Crystal & Space group & Theory & Result \\
\hline
ZrAu$_{2}$Zn & Fm$\bar{3}$m & DFT (PBEsol) & unit-cell volume (16 atoms) 278.1 Å³ \\
Mn$_{2}$Ni$_{5}$Pd & I4/mmm & r2SCAN+rVV10 & unit-cell volume (Z = 2) 187.7 Å³ \\
CaYAgGa & F$\bar{4}$3m & PET-MAD-S 1.6 (machine-learned potential) & unit-cell volume (Z = 4) 381.8 Å³; volume per atom 23.86 Å³ \\
Ba2AgAuPb12 & I4/mmm & PET-OMAD-S (machine-learned potential) & unit-cell volume (32 atoms) 1040 Å³; volume per atom 32.50 Å³ \\
HfZr$_{2}$N$_{2}$ & Immm & r2SCAN+rVV10 & unit-cell volume 142.9 Å³; number of formula units Z 2 \\
Ag2HgRhF8 & P2/m & r2SCAN meta-GGA & unit-cell volume 178.1 Å³; number of formula units Z 1 \\
K3Al2(AsO4)3 & Pna21 & r2SCAN meta-GGA & unit-cell volume (Z = 4) 1342 Å³; volume per atom 16.77 Å³ \\
rock-salt CsBr & Fm-3m & DFT-LDA & unit-cell volume (8 atoms) 352.4 Å³ \\